Al₂Pd₅Ge [Pbam] by r2SCAN => energy above the convex hull 42 meV/atom, cohesive energy E_c 4.64 eV per atom, DOS at the Fermi level 0.37 per eV per atom, unrenormalised electronic heat capacity coefficient 6.96 mJ/(mol K²), density 9.39 g/cm^3